DFT results

| Compound | Symmetry | Method | Result |
|---|---|---|---|
| Ba$_5$Te$_4$I$_6$ | P4/n, tetragonal | r²SCAN+rVV10 | conventional cell volume 1193 Å³; number of atoms in the cell 30 |
| WHgO$_4$ | I4$_1$/a, tetragonal | DFT-PBEsol | conventional cell volume 308.6 Å³; number of formula units Z 4 |
| HgSr$_2$Li$_3$Sb$_4$ | P-4m2, tetragonal | r²SCAN+rVV10 | conventional cell volume 251.9 Å³; number of atoms in the cell 10 |
| LuSeH | P-6m2, hexagonal | DFT-r2SCAN | conventional cell volume (3 atoms) 46.41 Å³ |
| CdSnTe$_2$ | P3m1, trigonal | DFT (LDA) | conventional cell volume (8 atoms) 271.1 Å³; volume per atom 33.89 Å³ |
| Cu$_2$VGe | P4/mmm, tetragonal | DFT-PBEsol | conventional cell volume 50.49 Å³; number of atoms in the cell 4 |
| TaAg$_3$SSe$_3$ | R3m, rhombohedral | DFT-PBEsol | conventional cell volume (hexagonal axes) 669.2 Å³; number of atoms in the cell 24; volume per atom 27.88 Å³ |
| Zn$_7$Sb$_2$O$_{12}$ | C2/c, monoclinic | DFT-r2SCAN | conventional cell volume (84 atoms) 952.6 Å³; volume per atom 11.34 Å³ |
| Hg$_3$SnCd$_2$Te$_6$ | Cm, monoclinic | PET-OMAD-S (machine-learned potential) | conventional cell volume 661.6 Å³; number of atoms in the cell 24 |
| Ti3C2Cl2 | P-3m1 | r²SCAN+rVV10 | conventional cell volume 100.0 Å³; number of formula units Z 1 |
| HgAg$_2$SiTe$_4$ | I-4, tetragonal | r²SCAN+rVV10 | conventional cell volume 496.6 Å³; number of formula units Z 2 |
| Hf$_2$Se$_3$ | P2$_1$/m, monoclinic | PET-OMAD-S (machine-learned potential) | conventional cell volume (10 atoms) 219.3 Å³; volume per atom 21.93 Å³ |